Computed values

Li₅KS₃ in C2/m was studied in DFT (PBE), where its unit cell volume (36 atoms) equals 695.2 Å³.
In₂BaTe₂ in Pmm2 was studied in r2SCAN+rVV10, where its volume of the conventional unit cell equals 196.4 Å³ and its number of atoms in the cell equals 5.